DFT results

[HSE06] Ag3P11 (space group Cm), interstitial H: ε(+1/−1) − Ev = 0.76 eV, Ec − ε(+1/−1) = 0.68 eV
[r²SCAN] Y2Ge3 (space group Immm, no. 71): spin polarization of the current (negative for minority spin) = 0.00 %, ħω_p (minimum over directions) = 3.13 eV, ωp (maximum over directions) = 4.87 eV, resistivity–mean free path product = 22.7 10⁻¹⁶ Ω m², product of bulk resistivity and mean free path along the most favourable axis = 15.2 10⁻¹⁶ Ω m², highest ρλ among the transport axes = 30.8 10⁻¹⁶ Ω m²